Computed values

Ag3Ga2LaO6 in C2/m, No. 12 by HSE06 -> cell volume 336.8 Å³, number of formula units Z 2
S3SeVZr in Pm, No. 6 by r2SCAN+rVV10 -> cell volume V (6 atoms) 125.8 Å³
F2HLi in R-3m, No. 166 by LDA -> cell volume V (hexagonal axes, Z = 3) 95.77 Å³
Bi2O4V in P1, No. 1 by r2SCAN+U+rVV10 -> unit cell volume (70 atoms) 1140 Å³